| formula | symmetry | system | theory | remark | result | measured |
|---|---|---|---|---|---|---|
| RbTlGa2Cl8 | R-3 | - | r2SCAN+rVV10 | - | principal component of the electric field gradient at the rubidium site 0.91 ×10²¹ V/m²; asymmetry parameter η of the Rb EFG tensor 0.00; absolute value of the nuclear quadrupole coupling constant of rubidium 2.94 MHz; highest Rb NQR frequency 1.47 MHz; principal component of the electric field gradient at the thallium site -8.73 ×10²¹ V/m²; asymmetry parameter η of the Tl EFG tensor 0.00 | - |
| CsC2AsH6Se2 | C2/c | - | HSE06 | - | theoretical E_gap 3.43 eV | - |
| calcium ruthenium oxide Ca₃RuO₆ | P2₁/c, no. 14 | - | r²SCAN | - | magnetic moment per atom 0.20 μ_B/atom | - |
| Ag₃Br₂F₆Ru | C2/m, no. 12 | - | r²SCAN | - | principal component of the electric field gradient at the ruthenium site -3.70 ×10²¹ V/m²; asymmetry parameter η of the Ru EFG tensor 0.12; absolute value of the nuclear quadrupole coupling constant of ruthenium 41.2 MHz; highest Ru NQR frequency 12.3 MHz; principal component of the electric field gradient at the bromine site 17.4 ×10²¹ V/m²; asymmetry parameter η of the Br EFG tensor 0.57 | - |
| Nb₂TaAu₂ intermetallic | Fmmm, no. 69 | - | r²SCAN | - | V/N 17.7 Å3/atom | - |
| YbPdIn₄ intermetallic | Cmcm, no. 63 | - | r²SCAN | - | elastic tensor component C44 27.3 GPa; elastic tensor component C55 42.3 GPa; elastic tensor component C66 21.9 GPa | - |
| Sc₆IrAg₅ intermetallic | Immm, no. 71 | - | r²SCAN | - | orbital-resolved DOS at E_F for Sc 3d (eV⁻¹ per Sc atom) 0.86; orbital-resolved DOS at E_F for Ir 5d (eV⁻¹ per Ir atom) 0.22; orbital-resolved DOS at E_F for Ag 4d (eV⁻¹ per Ag atom) 0.075 | - |
| HfPt₄Zn₂In intermetallic | P4/mmm, no. 123 | - | r²SCAN | - | absolute value of the nuclear quadrupole coupling constant of indium 57.2 MHz; highest In NQR frequency 9.53 MHz | - |
| zirconium gallium nitride Zr₁₀Ga₆N | P3̄1m, no. 162 | (101̄1) face, terminated by Zr over ZrGa | r²SCAN | - | E_surf 1.87 J/m² | - |
| zinc gallium chloride ZnGaCl₄ | P1̄, no. 2 | - | r2SCAN+rVV10 | - | hole DOS effective mass 12 m_e; N_V (300 K) 1.1e+21 per cm³; energy offset between the first and second valence bands 1.31 eV | - |
| AgGeO₅Sb | C2/c, no. 15 | O monovacancy, on the 4e position, fractional coordinates 0, 0.08, 0.25 | DD-RSH-CAM | - | (0/-) charge transition level above the VBM 3.33 eV; (-/2-) charge transition level above the VBM 3.59 eV | - |
| a-Ca₀.₆₈Zr₀.₂B₀.₀₇Mg₀.₀₅ | - | - | r²SCAN | a learned potential made the glass; the alloy has partly unmixed; this method failed its lab check | total thermal conductivity λ at T = 600 K 12.6 W/(m K) | - |
| magnesium mercury zinc selenide Mg₂HgZn₂Se₅ | I4̄m2, no. 119 | - | r²SCAN | - | mass density 5.06 g/cm3; energy above the lowest-energy combination of other phases 18 meV atom⁻¹; cohesive energy 2.91 eV/atom | - |
| CsTl2F7 | Cmmm | - | r²SCAN | - | incompressibility 64 GPa | - |
| manganese | P4₁32, no. 213 | - | r²SCAN | - | largest atomic magnetic moment 3.76 μ_B; J_s 0.00 T; unsigned degree of spin polarisation at E_F 0.00 % | Mn (α-Mn, I-43m): ordered moment = 1.9 μB (for Mn, first of four inequivalent Mn sites) |
| zirconium molybdenum silicide ZrMoSi | Pnma, no. 62 | (101) face, terminated by ZrSi over Zr | r²SCAN | - | isotropic part of the surface stress tensor (positive for tension) 1.1 N/m | - |